Calculated properties

Q: What does r2SCAN+rVV10 give for Nb₃Te₄ (P6₃/m, No. 176)?
A: The distance to the convex hull is 0.0 meV per atom, the E_coh is 4.89 eV atom⁻¹, the density of states at the Fermi level is 0.48 per eV per atom, the bare linear specific-heat coefficient γ_b is 7.84 mJ/(mol K²), the ρ is 7.20 g/cc and the formation enthalpy with spin-orbit coupling is -0.553 eV atom⁻¹.
Experiment gives Nb3Te4 (P63/m) a Sommerfeld coefficient of 18.69 mJ/(mol K²).

Q: What does r²SCAN give for LaCu9Sn4 (I4/mcm)?
A: The distance to the convex hull is 0.0 meV per atom, the E_coh is 3.90 eV atom⁻¹, the density of states at the Fermi level is 0.23 per eV per atom, the bare linear specific-heat coefficient γ_b is 7.4 mJ/(mol K²), the ρ is 8.64 g/cc and the formation enthalpy with spin-orbit coupling is -0.185 eV atom⁻¹.